First-principles data

Zn₂Be₈PoTe₉ in P1, #1 by r2SCAN+rVV10 => formation enthalpy -0.43 eV per atom
LaAgGa in Imm2, #44 by DFT (r2SCAN) => ε2 at 3 eV excluding the intraband (Drude) term 9.6, ε2 at 5 eV excluding the intraband (Drude) term 6.8
Fe₂Ni in Cmcm, #63 by DFT (r2SCAN) => elastic modulus c44 91.1 GPa, elastic modulus c55 119 GPa, elastic modulus c66 96.8 GPa
C₁₅H₁₅Br₂Cu₂N₃O₃ in P1̄, #2 by r2SCAN+rVV10 => elastic modulus c44 16.1 GPa, elastic modulus c55 3.6 GPa, elastic modulus c66 4.7 GPa, elastic modulus c14 1.3 GPa, elastic modulus c15 -0.4 GPa, elastic modulus c16 -0.1 GPa
AgCoIn₂Bi₂ in F222, #22 by PBEsol+SOC => net magnetization 0.13 μB per atom
TiNbCuAl₃ in R3m, #160 by DFT (r2SCAN) => formation enthalpy -0.46 eV per atom
monoclinic ZrO2 in P21/c, Ca on Zr's site next to interstitial H by hybrid DFT (HSE06) => metastable (0/1-) acceptor level above the valence band 0.69 eV, metastable (0/1-) acceptor level below the conduction band 4.52 eV, metastable (2-/3-) triple acceptor level above the valence band 2.81 eV, metastable (2-/3-) triple acceptor level below the conduction band 2.39 eV
TbBr₃ in P6₃/mmc, #194 by r2SCAN+rVV10 shifted to the HSE06 gap => RI (long-wavelength limit) 1.81, clamped-ion dielectric permittivity ε(∞) 3.29, real refractive index (589 nm) 1.86, Δn (long-wavelength limit) 0.162, birefringence (λ = 589 nm) 0.187, Abbe number (νd) 26
Gd2CuTiO6 in P21/m by HSE06, on the structure from r2SCAN+U, of the electrons alone, at long wavelengths => optical birefringence 0.059, refractive index n 2.227
Nb₂Re₂S₇Te in Pm, #6, +1.5% uniaxial strain along [010], other dimensions held by HLE17 (remark: doubtful: the gap is so narrow that the bands may be inverted) => average electron effective mass 4.05 mₑ
Au₂SnAs in R3̄m, #166 by DFT (r2SCAN) => Bader partial charge averaged over Au sites -0.48 e, Bader partial charge averaged over Sn sites 0.84 e, Bader partial charge averaged over As sites 0.11 e
MnPd5As in P4/mmm, -2% biaxial strain in the (001) plane by DFT-PBEsol (remark: not the ground state) => mean atomic volume 14.9 Å^3/atom
SrMgNi(PO₄)₂ in P1̄, #2 by r2SCAN+U (remark: without LO-TO splitting) => highest optical phonon frequency at Γ 1155 cm^-1
Nb3Mo2C in C2/m by DFT (r2SCAN) => mean atomic volume 15.5 Å^3/atom
Li2RhGa in F-43m by DFT (r2SCAN) => ε2 at 3 eV excluding the intraband (Drude) term 7.2, ε2 at 5 eV excluding the intraband (Drude) term 2.6
PdAg3 in P63/mmc, (10-10) surface, 9.8 Å film by PET-MAD-S 1.6 (machine-learned potential) => E_surf 1.05 J m-2
Ca₆RhPd₅ in Cmmm, #65 by DFT (r2SCAN) => real part of the relative permittivity at 633 nm -11, imaginary part of the dielectric constant at a wavelength of 633 nm 8.4
Ca₃LaAu₂ in Pmc2₁, #26 by DFT (r2SCAN) => mean atomic volume 30.2 Å^3/atom
TlZnRuCl₆ in P312, #149 by r2SCAN+rVV10 => mh (∥ ab) 6.4 mₑ
LiSrBO₃(101̄) in P2₁/c, #14, terminated by LiO over O, from the bulk band edges by DFT (r2SCAN) => surface ionization energy 5.19 eV
La₃MgPd₂ in P4/mmm, #123 by DFT (r2SCAN) => Fermi-level density of states 0.85 per eV per atom
BaSi₂O₅ in Pnma, #62 by DFT (r2SCAN) => me* (DOS) 0.50 mₑ, Nc at 300 K 8.8e+18 cm⁻³, ΔE to next CB 0.80 eV, effective hole mass 7.7 mₑ, hole density-of-states effective mass 8.7 mₑ, valence band effective density of states Nv at 300 K 6.4e+20 cm⁻³
KNaPrNbO₅ in P4/nmm, #129 by hybrid DFT (HSE06) (remark: 4f levels left out) => calculated Eg^dir 4.81 eV, calculated band gap with SOC 4.81 eV
fcc Pt (111) deposited on scheelite-type ZrGeO₄ (001) by r2SCAN+rVV10 => minimum distance across the interface d_min 2.09 Å, interfacial dipole shift 0.849 eV
AgAlSe₂ in P4₂/m, #84, at 300 K by r2SCAN+rVV10 => percentage ratio of third-order to harmonic forces under classical thermal sampling 20, four-phonon scattering as a percentage of all scattering of heat-carrying phonons 25, Wigner coherence term as a percentage of total κL 5
Hf4CuGe in I422 by DFT (r2SCAN) => hafnium electric field gradient (Vzz) 10.1 ×10²¹ V/m², hafnium electric field gradient (EFG) asymmetry parameter 0.42, magnitude of e²qQ/h at the Hf site 824 MHz, highest Hf NQR frequency 173 MHz, copper electric field gradient (Vzz) -0.31 ×10²¹ V/m², copper electric field gradient (EFG) asymmetry parameter 0.00
Pt₃Ge₂ in Pnma, #62 by DFT (r2SCAN) => ε2 at 0.5 eV excluding the intraband (Drude) term 61, ε2 at 0.75 eV excluding the intraband (Drude) term 48, ε2 at 1 eV excluding the intraband (Drude) term 40, ε2 at 1.25 eV excluding the intraband (Drude) term 31, ε2 at 1.5 eV excluding the intraband (Drude) term 25, ε2 at 2 eV excluding the intraband (Drude) term 19
MoO3 in Pna21, S on O's site, site 4a at 0.2 0.29 0.46, in the growth that favours it most by r2SCAN with HSE06 band edges (remark: further charges may be stable) => defect formation energy at the valence band maximum (q = +4) -6.11 eV, defect formation energy at the valence band maximum (q = +3) -3.59 eV, defect formation energy at the valence band maximum (q = +2) -1.38 eV, defect formation energy at the valence band maximum (q = +1) 1.19 eV, defect formation energy at the valence band maximum (q = 0) 3.53 eV, defect formation energy at the valence band maximum (q = -1) 6.83 eV
TiNb₃O₈ in P3̄m1, #164 by rev-vdW-DF2 => mean atomic volume 12.6 Å^3/atom
ZrTiCu₂ in P4/mmm, #123 by DFT (r2SCAN) => ε2 at 0.5 eV excluding the intraband (Drude) term 63, ε2 at 0.75 eV excluding the intraband (Drude) term 64, ε2 at 1 eV excluding the intraband (Drude) term 40, ε2 at 1.25 eV excluding the intraband (Drude) term 23, ε2 at 1.5 eV excluding the intraband (Drude) term 19, ε2 at 2 eV excluding the intraband (Drude) term 16
K₂MgBeAs₂ in Ibam, #72 by r2SCAN shifted to the HSE06 gap => RI (long-wavelength limit) 2.61, clamped-ion dielectric permittivity ε(∞) 6.79, real refractive index (589 nm) 3.00, Δn (long-wavelength limit) 0.102, birefringence (λ = 589 nm) 0.227, lowest photon energy with direct absorption coefficient α_dir ≥ 1 μm⁻¹ 2.10 eV
monoclinic HfO2 in P21/c, Lu on Hf's site next to Si on Hf's site by hybrid DFT (HSE06) (remark: some electrons of Lu_Hf–Si_Hf(-3) may be the host's own; some electrons of Si_Hf(-2) may be the host's own) => complex binding energy (n-type limit, EF = Ec, isolated defects minus complex) -0.17 eV